| compound | space group | theory | result |
|---|---|---|---|
| ZnInON | P3m1 | r²SCAN+rVV10 | unit cell volume (4 atoms) 55.08 Å³; volume per atom 13.77 Å³ |
| rhombohedral Zn2SSe | R-3m | PET-MAD-S 1.6 (machine-learned potential) | cell volume (hexagonal axes, 12 atoms) 209.4 Å³; volume per atom 17.45 Å³ |
| orthorhombic ScAgGaSn | Pmmm | DFT-r2SCAN | unit cell volume (Z = 1) 77.83 Å³; volume per atom 19.46 Å³ |
| trigonal SnSi7C8 | P3m1 | PET-OMat-S (machine-learned potential) | conventional cell volume 178.8 Å³; number of atoms in the cell 16 |
| tetragonal La3Ni2N6 | I4/mmm | DFT-PBEsol | unit cell volume 284.7 Å³; number of atoms in the cell 22 |
| ScSeS | P-1 | SevenNet-0 (machine-learned potential) | unit cell volume 129.8 Å³; number of formula units Z 2; volume per atom 21.64 Å³ |
| orthorhombic La2MgGe3Si3 | Amm2 | revPBE | cell volume V (18 atoms) 412.0 Å³; volume per atom 22.89 Å³ |
| orthorhombic SrCu2O3 | Cmmm | DFT-PBE | unit cell volume 163.8 Å³; number of formula units Z 2; volume per atom 13.65 Å³ |
| tetragonal MgH2 | - | LAK | conventional cell volume (6 atoms) 60.28 Å³; volume per atom 10.05 Å³ |
| tetragonal Ti6In2N | P4/mmm | MACE-MPA-0 (machine-learned potential) | volume of the conventional unit cell (9 atoms) 147.2 Å³; volume per atom 16.35 Å³ |
| orthorhombic CaInN | Pmma | DFT-r2SCAN | volume of the conventional unit cell (6 atoms) 116.9 Å³ |
| CsCl-type TmAu | Pm-3m | DFT-PBEsol | volume of the unit cell (Z = 1) 42.72 Å³ |
| trigonal ReB | P-3m1 | DFT-r2SCAN | cell volume V 41.88 Å³; number of atoms in the cell 4 |
| Y12Ni6Cd | Im-3 | DFT-r2SCAN | cell volume V (Z = 2) 918.8 Å³ |
| hexagonal IrNiGe | P63/mmc | DFT (LDA) | cell volume 77.59 Å³; number of atoms in the cell 6 |
| ilmenite-type ZnGeO3 | R-3 | PET-MAD-S 1.6 (machine-learned potential) | cell volume (hexagonal axes, 30 atoms) 295.8 Å³ |